DFT results

crystal & space group & case & theory & remark & result \\
\hline
strontium copper silver antimonide SrCuAgSb$_2$ & I-4m2 & - & r²SCAN+rVV10 & - & main component V$_{zz}$ of the EFG tensor at Sr 0.52 ×10²¹ V/m²; EFG asymmetry parameter η at the Sr site 0.00; size of the Sr NMR quadrupolar coupling C$_Q$ 3.85 MHz; highest pure quadrupole resonance frequency of strontium 0.642 MHz; main component V$_{zz}$ of the EFG tensor at Cu -0.55 ×10²¹ V/m²; EFG asymmetry parameter η at the Cu site 0.00 \\
AgGaGeSe$_4$ & I-4 & - & r²SCAN and r²SCAN+rVV10 & signs depend on the cell's orientation & electro-optical coefficient r41 -5.27 pm/V; electro-optical coefficient r63 -4.24 pm/V; electro-optical coefficient r51 1.48 pm/V; electro-optical coefficient r13 1.29 pm/V \\
francium thallium nickel fluoride FrTlNiF$_6$ & Imma & - & r²SCAN+U & - & electron effective mass m* 0.79 m_0 \\
cerium rhodium germanide CeRhGe & Pnma & - & r2SCAN & - & plasma energy 2.34 eV; root-mean-square Fermi velocity 1.81 ×10⁵ m/s; interconnect figure of merit ρλ 22.5 ×10⁻¹⁶ Ω m²; lowest plasma frequency ω$_p$ 2.19 eV; largest principal plasma frequency 2.52 eV; resistivity × MFP along the best axis 21.3 ×10⁻¹⁶ Ω m² \\
Y$_2$CuGe$_2$O$_8$ & Cm & - & r2SCAN & - & formation energy -2.52 eV per atom \\
Ti15ReSi16 & Cm & - & r2SCAN & - & density ρ 4.81 g/cc; formation energy with respect to competing phases 38 meV per atom; E$_{coh}$ 5.50 eV per atom; density of states at the Fermi energy 0.44 per eV per atom \\
Tl$_2$BiSbSe$_4$ & Imma & - & r²SCAN+rVV10 & - & absorption cross section per unit volume of a small sphere in water from 400 to 700 nm 6.3 μm²/μm³; absorption cross section per unit volume of a small sphere in water from 700 to 1350 nm 1.5 μm²/μm³ \\
Rh$_2$TeSeBr$_2$ & Cm & - & r²SCAN+rVV10 & - & m$_e$* at 13° from c 0.29 m_0; electron effective mass along b 0.57 m_0; m$_e$* (13° from a*) 1.1 m_0 \\
erbium osmium silicide ErOs$_2$Si$_2$ & I4/mmm & - & r2SCAN & - & ħω_p,a 4.5 eV; plasma energy along the c axis 5.5 eV \\
melt-quenched amorphous Si–C–N–O (64 at.% Si, 17 at.% C, 11 at.% N and 8 at.% O, 2.235 g/cm3) & - & - & r²SCAN+rVV10 & a learned potential made the glass & k$_{min}$(300 K) in the Cahill-Pohl model 1.2 W/mK; Cahill–Pohl κ$_{min}$(T → ∞) 1.5 W/mK; P-wave velocity V$_P$ 7.68 km/s; transverse sound speed c$_T$ 4.86 km/s \\
cesium palladium sulfide Cs$_2$Pd$_3$S$_4$ & Fmmm & electrons in the conduction band & r²SCAN + SOC & - & maximum power factor per unit relaxation time (PF/τ) at room temperature 25 ×10¹⁰ W/(m K² s); maximum power factor per unit relaxation time (PF/τ) at 600 K 37 ×10¹⁰ W/(m K² s); maximum power factor per unit relaxation time (PF/τ) at 900 K 39 ×10¹⁰ W/(m K² s) \\
mercury zinc sulfide HgZnS$_2$ & P6$_3$mc & in the unit cell of HgZnSe$_2$ & PET-OMat-S (machine-learned potential) & - & arithmetic mean of the Voigt and Reuss shear moduli 19.56 GPa; isotropic Young's modulus in the Voigt–Reuss–Hill (VRH) scheme 47.05 GPa; single-crystal elastic constant C11 49.97 GPa; single-crystal elastic constant C12 16.51 GPa; single-crystal elastic constant C13 8.94 GPa; single-crystal elastic constant C33 69.86 GPa \\
Gd$_2$O$_2$(CO$_3$) & Pnma & - & r2SCAN & - & density ρ 6.67 g/cc; formation energy with respect to competing phases -54 meV per atom; E$_{coh}$ 6.74 eV per atom \\
magnesium copper arsenide MgCuAs & P4/nmm & - & r²SCAN + SOC & The undoped crystal's own electrons and holes change the coefficient by 10 μV/K or more up to 10¹⁹ per cm³ at 300 K, up to 10²⁰ at 600 K and up to 10²⁰ at 900 K, and the second set's often at heavier doping and lower temperature too. Those values hang on the gap, and on giving electrons and holes the same relaxation time. r2SCAN usually makes a gap too narrow. HSE06 gives these bands a gap of 0.16 eV & thermopower S (undoped, T = 300 K) 95 uV/K; thermopower S (undoped, T = 600 K) 70 uV/K; thermopower S (undoped, T = 900 K) 50 uV/K \\
rubidium thorium chloride Rb$_3$ThCl$_7$ & Cm & - & r²SCAN + SOC & - & valence-band spin splitting 0.00 meV; spin splitting Δ$_{CB}$ 14 meV; conduction band spin splitting parameter α$_c$ 0.05 eV Å \\
Lu$_4$P$_3$Sb & Cmmm & - & r2SCAN & - & lowest ω$_{opt}$(Γ) (< 0 if imaginary) 72.80 1/cm \\
Tl3BO3 & P63/m & - & r²SCAN shifted to the HSE06 gap & - & computed onset energy in excess of the band gap E$_g$ 0.34 eV; E$_{onset}$ (direct absorption, α = 10/μm) 3.33 eV; optical absorption coefficient for vertical transitions at a wavelength of 589 nm 0.00 per μm; ideal solar conversion efficiency of a 0.5 micron thick PV cell without phonon-assisted absorption 11.6 % \\
francium beryllium arsenide FrBe$_4$As$_3$ & P4/mmm & - & r2SCAN & - & energy separation ΔE to the next valence band 0.00 eV \\
intermetallic La$_6$AgSn & I4/mmm & - & r2SCAN & - & DOS at the Fermi level 0.76 per eV per atom \\
TlCm$_5$Se$_8$ & I-4 & - & r²SCAN+rVV10 & - & average Bader charge of Tl 0.50 e; average QTAIM charge on Cm 1.76 e; average Bader charge of Se -1.16 e \\
barium cobalt fluoride BaCoF$_4$ & Cc & - & r²SCAN+U & - & average Bader charge of Ba 1.74 e; average Bader charge of Co 1.53 e; average Bader charge of F -0.82 e \\
intermetallic Zr$_2$NbCo$_2$ & Immm & - & PET-OMat-S (machine-learned potential) & - & arithmetic mean of the Voigt and Reuss shear moduli 33.05 GPa; isotropic Young's modulus in the Voigt–Reuss–Hill (VRH) scheme 92.41 GPa; ν$_{VRH}$ 0.398; polycrystalline longitudinal sound velocity 5.062 km/s; isotropic aggregate V$_S$ 2.083 km/s; Debye characteristic temperature from elastic data 272.2 K \\
LiGaO2 & P41212 & - & a calculation of effective masses (r²SCAN on HSE06's structure, without spin-orbit coupling) & - & electron density-of-states effective mass 0.42 m_0; density of states effective mass of holes m$_{dh}$ 5.43 m_0; mean hole effective mass m$_h$* 2.63 m_0; minimum energy separation to the next conduction band for states near the CBM 3.15 eV; electron effective mass in the lightest direction 0.41 m_0; largest principal value of the conduction-band effective mass tensor 0.46 m_0 \\
K$_2$Sr(SeO$_4$)$_2$ & R-3m & - & r2SCAN & - & m$_h$ (∥ ab) 3.6 m_0; c-axis hole mass m$_h$,c 35 m_0 \\
BaSrPdAg3Ga4 & I212121 & - & HSE06 & - & near-Fermi-level density of states (DOS, window half-width ≈ 0.4 eV) 0.429 states/eV per atom \\
intermetallic Co$_7$Al & Fm-3m & (001)-plane biaxial strain: +1.6% & PBEsol & - & volume per atom 10.8 Å³ per atom \\
intermetallic TiRu$_2$Ni & P4/mmm & - & MACE-MPA-0 (machine-learned potential) & - & lowest ω$_{opt}$(Γ) (< 0 if imaginary) 97.75 1/cm \\
intermetallic Ca$_2$YIn$_9$ & P4/mmm & - & r2SCAN & - & hyperbolic bandwidth 0.00 eV; absorptive part ε$_2$ of the interband dielectric function averaged from 800 to 2500 nm 56 \\
Sn$_2$As$_2$Te$_5$ & P3m1 & P3m1 ordering, 36% unlike pairs & r²SCAN+rVV10 & - & density ρ 6.329 g/cc; average nearest-neighbor distance ⟨d$_{NN}$⟩ 2.930 Å; unit-cell edge length a 4.223 Å; unit-cell parameter c 34.84 Å \\
intermetallic Ba$_5$Ga$_2$Al$_3$Sn & P-6m2 & (10-11) surface plane, outermost layer Al, subsurface Ba and, on the other side, outermost layer Ga, subsurface Ba & r2SCAN & - & average surface formation energy 0.66 J/m^2; mean direction-averaged surface stress (tensile positive) 0.3 N/m \\
zincblende BeS & F-43m & (211) surface plane, outermost layer half a layer of BeS, subsurface BeS, from the bulk band edges & r2SCAN & - & surface IP 6.39 eV \\
DySnSbO6 & P312 & (11-22) surface & r2SCAN & - & E$_{surf}$ 1.31 J/m^2 \\